Formula & Space group & Functional & Cell volume (12 atoms) [Å³] \\
\hline
tetragonal Ti$_{2}$HfCN$_{2}$ & I4mm, no. 107 & PET-MAD-S 1.6 (machine-learned potential) & 126.9 \\